DFT results

When Ca1 Mg2 Zn6 (P6/mmm, no. 191) is calculated with r²SCAN, the E above hull is 102 meV/atom, the atomisation energy per atom is 1.72 eV atom⁻¹, the Fermi-level density of states is 0.33 per eV per atom, the bare Sommerfeld coefficient is 6.93 mJ/(mol K²) and the theoretical density is 4.90 g/cm³.

When Ag2 Sc1 Y1 (P4/mmm, no. 123) is calculated with r²SCAN, the E above hull is 8 meV/atom, the atomisation energy per atom is 3.76 eV atom⁻¹, the Fermi-level density of states is 0.64 per eV per atom, the bare Sommerfeld coefficient is 6.08 mJ/(mol K²) and the theoretical density is 6.65 g/cm³.

When YRh4In3 (R-3m) is calculated with r²SCAN, the E above hull is 12 meV/atom, the atomisation energy per atom is 4.81 eV atom⁻¹, the Fermi-level density of states is 0.43 per eV per atom, the bare Sommerfeld coefficient is 8.00 mJ/(mol K²) and the theoretical density is 10.2 g/cm³.

We ran r²SCAN on Mn4 Pa1 S8 Sn1 (R3m, no. 160) and found that its E above hull is 64 meV/atom, its atomisation energy per atom is 4.40 eV atom⁻¹, its Fermi-level density of states is 0.15 per eV per atom, its bare Sommerfeld coefficient is 5.0 mJ/(mol K²), its theoretical density is 4.45 g/cm³ and its DFT+SOC formation energy is -1.109 eV atom⁻¹.

When Mn5 Ru1 (C2/m, no. 12) is calculated with r²SCAN, the E above hull is 6 meV/atom, the atomisation energy per atom is 3.83 eV atom⁻¹, the Fermi-level density of states is 0.62 per eV per atom, the bare Sommerfeld coefficient is 8.70 mJ/(mol K²) and the theoretical density is 7.38 g/cm³.

We ran r²SCAN on Zr2AlSi (P21/m) and found that its E above hull is 23 meV/atom, its atomisation energy per atom is 5.69 eV atom⁻¹, its Fermi-level density of states is 0.46 per eV per atom, its bare Sommerfeld coefficient is 4.32 mJ/(mol K²) and its theoretical density is 5.24 g/cm³.

We ran r²SCAN on Au1 Cu4 Mg1 (F-43m, no. 216) and found that its E above hull is 65 meV/atom, its atomisation energy per atom is 3.59 eV atom⁻¹, its Fermi-level density of states is 0.32 per eV per atom, its bare Sommerfeld coefficient is 4.56 mJ/(mol K²), its theoretical density is 9.70 g/cm³ and its DFT+SOC formation energy is -0.142 eV atom⁻¹.

When Al2 Au1 Sr1 (Cmcm, no. 63) is calculated with r²SCAN, the E above hull is 66 meV/atom, the atomisation energy per atom is 3.63 eV atom⁻¹, the Fermi-level density of states is 0.54 per eV per atom, the bare Sommerfeld coefficient is 5.08 mJ/(mol K²), the theoretical density is 6.22 g/cm³ and the DFT+SOC formation energy is -0.548 eV atom⁻¹.

We ran r²SCAN on Am1 O6 Pd1 Ra2 (Fm-3m, no. 225) and found that its E above hull is 19 meV/atom, its atomisation energy per atom is 4.93 eV atom⁻¹, its Fermi-level density of states is 0.32 per eV per atom, its bare Sommerfeld coefficient is 7.6 mJ/(mol K²), its theoretical density is 9.85 g/cm³ and its DFT+SOC formation energy is -2.348 eV atom⁻¹.

We ran r²SCAN on La1 Pd4 Te2 (P4₂/mnm, no. 136) and found that its E above hull is 0.0 meV/atom, its atomisation energy per atom is 4.36 eV atom⁻¹, its Fermi-level density of states is 0.55 per eV per atom, its bare Sommerfeld coefficient is 9.10 mJ/(mol K²), its theoretical density is 9.59 g/cm³ and its DFT+SOC formation energy is -0.795 eV atom⁻¹.

We ran r2SCAN+U on CuMn2F9 (C2/m) and found that its E above hull is 54 meV/atom, its Fermi-level density of states is 0.008 per eV per atom, its bare Sommerfeld coefficient is 0.2 mJ/(mol K²) and its theoretical density is 3.46 g/cm³.

When Ge1 Ir2 Mg1 (Cmcm, no. 63) is calculated with r²SCAN, the E above hull is 82 meV/atom, the atomisation energy per atom is 5.31 eV atom⁻¹, the Fermi-level density of states is 0.67 per eV per atom, the bare Sommerfeld coefficient is 6.28 mJ/(mol K²), the theoretical density is 13.44 g/cm³ and the DFT+SOC formation energy is -0.324 eV atom⁻¹.

When Nb1 Ni2 Se1 Te2 (P2₁/m, no. 11) is calculated with r2SCAN+rVV10, the E above hull is 38 meV/atom, the atomisation energy per atom is 4.52 eV atom⁻¹, the Fermi-level density of states is 0.42 per eV per atom, the bare Sommerfeld coefficient is 6.00 mJ/(mol K²), the theoretical density is 7.01 g/cm³ and the DFT+SOC formation energy is -0.466 eV atom⁻¹.

When Ag3 Cl8 (C2/m, no. 12) is calculated with r2SCAN+rVV10, the E above hull is 45 meV/atom, the atomisation energy per atom is 2.28 eV atom⁻¹, the Fermi-level density of states is 0.11 per eV per atom, the bare Sommerfeld coefficient is 2.9 mJ/(mol K²) and the theoretical density is 3.73 g/cm³.

We ran r2SCAN+rVV10 on CuTa4S8 (P-1) and found that its E above hull is 0.0 meV/atom, its atomisation energy per atom is 5.94 eV atom⁻¹, its Fermi-level density of states is 0.41 per eV per atom, its bare Sommerfeld coefficient is 12.5 mJ/(mol K²), its theoretical density is 7.21 g/cm³ and its DFT+SOC formation energy is -1.154 eV atom⁻¹.

When Ir1 Mg3 Si3 (C2/m, no. 12) is calculated with r²SCAN, the E above hull is 48 meV/atom, the atomisation energy per atom is 4.12 eV atom⁻¹, the Fermi-level density of states is 0.27 per eV per atom, the bare Sommerfeld coefficient is 4.48 mJ/(mol K²), the theoretical density is 4.78 g/cm³ and the DFT+SOC formation energy is -0.357 eV atom⁻¹.

We ran r²SCAN on Al2 C2 Nb1 Ti3 (P3m1, no. 156) and found that its E above hull is 7 meV/atom, its atomisation energy per atom is 6.12 eV atom⁻¹, its Fermi-level density of states is 0.33 per eV per atom, its bare Sommerfeld coefficient is 6.16 mJ/(mol K²) and its theoretical density is 4.66 g/cm³.

We ran r²SCAN on Ag3 Ba5 (I4/mcm, no. 140) and found that its E above hull is 18 meV/atom, its atomisation energy per atom is 2.53 eV atom⁻¹, its Fermi-level density of states is 0.76 per eV per atom, its bare Sommerfeld coefficient is 14.32 mJ/(mol K²) and its theoretical density is 5.07 g/cm³.

When Ca2 Ge1 Rh4 Sn3 (P-4m2, no. 115) is calculated with r²SCAN, the E above hull is 58 meV/atom, the atomisation energy per atom is 4.61 eV atom⁻¹, the Fermi-level density of states is 0.48 per eV per atom, the bare Sommerfeld coefficient is 11.2 mJ/(mol K²), the theoretical density is 7.44 g/cm³ and the DFT+SOC formation energy is -0.649 eV atom⁻¹.

We ran r2SCAN+rVV10 on Au1 Bi1 Sn2 (R3m, no. 160) and found that its E above hull is 103 meV/atom, its atomisation energy per atom is 3.30 eV atom⁻¹, its Fermi-level density of states is 0.56 per eV per atom, its bare Sommerfeld coefficient is 5.28 mJ/(mol K²), its theoretical density is 9.93 g/cm³ and its DFT+SOC formation energy is 0.007 eV atom⁻¹.

We ran r²SCAN on Al1 Au1 Sr1 (P6₃/mmc, no. 194) and found that its E above hull is 61 meV/atom, its atomisation energy per atom is 3.56 eV atom⁻¹, its Fermi-level density of states is 0.64 per eV per atom, its bare Sommerfeld coefficient is 4.53 mJ/(mol K²), its theoretical density is 6.62 g/cm³ and its DFT+SOC formation energy is -0.644 eV atom⁻¹.

When Ca5 Cu2 Zn1 (I4/mcm, no. 140) is calculated with r²SCAN, the E above hull is 3 meV/atom, the atomisation energy per atom is 2.58 eV atom⁻¹, the Fermi-level density of states is 0.65 per eV per atom, the bare Sommerfeld coefficient is 12.32 mJ/(mol K²) and the theoretical density is 2.94 g/cm³.

When La5 Sr1 Te8 (I-4, no. 82) is calculated with r2SCAN+rVV10, the E above hull is 1 meV/atom, the atomisation energy per atom is 4.98 eV atom⁻¹, the Fermi-level density of states is 0.60 per eV per atom, the bare Sommerfeld coefficient is 19.9 mJ/(mol K²), the theoretical density is 6.56 g/cm³ and the DFT+SOC formation energy is -1.892 eV atom⁻¹.

We ran r²SCAN on Al3 Ca1 Pd1 (I4mm, no. 107) and found that its E above hull is 64 meV/atom, its atomisation energy per atom is 3.97 eV atom⁻¹, its Fermi-level density of states is 0.39 per eV per atom, its bare Sommerfeld coefficient is 4.60 mJ/(mol K²) and its theoretical density is 3.84 g/cm³.